Simulation summary

lanthanum iron antimonide LaFe₄Sb₁₂ in Im-3, wavelength: 633, thickness: 10 by r2SCAN => b* component in CIE L*a*b* color space -3, CIELAB chroma C*_ab 3, integrated solar absorptance A_sol of an optically flat surface 45 %, visible light transmittance of a film 10 nm thick 13 %, width of the hyperbolic energy window 0.00 eV, reflectivity difference ΔR between polarisations at λ = 633 nm 0 points